Computed values

ScOBr [Pmmn] by PBE => cell volume (Z = 2) 139.1 Å³
orthorhombic Fe5PtNi4 [Pmmm, #47] by PBE => cell volume 119.2 Å³, number of atoms in the cell 10
rutile tin dioxide by SevenNet-l3i5 (machine-learned potential) => cell volume 75.66 Å³, number of atoms in the cell 6
CuMnO2 [C2/c] by r2SCAN+U => cell volume 182.6 Å³, number of formula units Z 4
Ti5Nb4 [Fmmm] by r2SCAN => cell volume (Z = 4) 628.4 Å³
Sr3Au3Al2 [Cmcm] by r2SCAN => cell volume 825.3 Å³, number of formula units Z 4, volume per atom 25.79 Å³
Li5Nb5W3O24 [P1] by r2SCAN => cell volume (37 atoms) 420.3 Å³
orthorhombic Ni2FeSe2 [Ibam, #72] by r2SCAN => cell volume (20 atoms) 302.6 Å³, volume per atom 15.13 Å³
orthorhombic molybdenum monoboride (MoB) [Pnma, #62] by r2SCAN => cell volume 82.72 Å³, number of formula units Z 4
hexagonal thallium(I) orthovanadate (Tl3VO4) [P6_3, #173] by r2SCAN => cell volume (16 atoms) 344.3 Å³, volume per atom 21.52 Å³
Ta3W4Nb [Pmm2] by PBEsol => cell volume 135.1 Å³, number of formula units Z 1
NaCuZrS3 [Cmcm] by r2SCAN => cell volume (Z = 4) 469.9 Å³
HfNbP2 [R3m] by HSE06 => cell volume (hexagonal axes) 201.9 Å³, number of atoms in the cell 12
cubic molybdenum monocarbide (MoC) [F-43m, #216] by PET-OMat-S (machine-learned potential) => cell volume (8 atoms) 102.6 Å³
monoclinic Sr4P2ClBr [P2/m, #10] by LDA => cell volume 229.8 Å³, number of formula units Z 1
hexagonal Ba3AcIr2O9 [P6_3/mmc, #194] by r2SCAN => cell volume 479.1 Å³, number of atoms in the cell 30
tetragonal AgCuGa2Se4 [I-4, #82] by r2SCAN => cell volume 373.0 Å³, number of formula units Z 2
MnIr2 [Cmmm] by HSE06 => cell volume (Z = 4) 170.2 Å³
tetragonal MgZr2Si [P4/mmm, #123] by HSE06 => cell volume (Z = 1) 76.56 Å³
tetragonal Mn2PtGa by r2SCAN => cell volume 116.1 Å³, number of formula units Z 2
HgAl7Cr7TaSb8O48 [C2] by r2SCAN+U => cell volume 1482 Å³, number of formula units Z 2
Cr23C6-type Mo2Co21B6 by r2SCAN => cell volume 1128 Å³, number of atoms in the cell 116
orthorhombic Sc2NpSe6 [Cmcm, #63] by r2SCAN => cell volume 820.8 Å³, number of atoms in the cell 36, volume per atom 22.80 Å³
BeZnSeTe [Ima2] by HSE06 => cell volume (32 atoms) 726.9 Å³